tetragonal ZnIn2Se4 (space group I-4) was studied in r2SCAN+rVV10, where its frequency of the lowest Γ-point optical mode equals 67 1/cm and its phonon ω_max equals 239 1/cm.
Rb4Sr2Sb2O (space group I4/mmm) was studied in r2SCAN+rVV10, where its frequency of the lowest Γ-point optical mode equals 48 1/cm, its max. Gamma-point phonon frequency (incl. LO/TO splitting) equals 371 1/cm and its average frequency of the IR-active modes equals 53 1/cm.
NaPd2S3 (space group P63mc) was studied in r2SCAN+rVV10, where its frequency of the lowest Γ-point optical mode equals 24 1/cm and its max. Gamma-point phonon frequency (incl. LO/TO splitting) equals 345 1/cm.
KMgPO4 (space group Pna21) was studied in r2SCAN+rVV10, where its frequency of the lowest Γ-point optical mode equals 65 1/cm and its max. Gamma-point phonon frequency (incl. LO/TO splitting) equals 1164 1/cm.
K6HgTe4 (space group P63mc) was studied in r2SCAN+rVV10, where its frequency of the lowest Γ-point optical mode equals 33 1/cm, its max. Gamma-point phonon frequency (incl. LO/TO splitting) equals 165 1/cm and its average frequency of the IR-active modes equals 93 1/cm.
Within r2SCAN+D4, triclinic CuC4N3 (space group P1) is found to have a frequency of the lowest Γ-point optical mode of 43 1/cm and a max. Gamma-point phonon frequency (incl. LO/TO splitting) of 2280 1/cm.
NaBiMo2O8 (space group I-4) was studied in r2SCAN+rVV10, where its frequency of the lowest Γ-point optical mode equals 68 1/cm and its max. Gamma-point phonon frequency (incl. LO/TO splitting) equals 904 1/cm.
trigonal Li2ThP2 (space group P-3m1) was studied in r2SCAN+rVV10, where its frequency of the lowest Γ-point optical mode equals 161 1/cm, its max. Gamma-point phonon frequency (incl. LO/TO splitting) equals 435 1/cm and its average frequency of the IR-active modes equals 188 1/cm.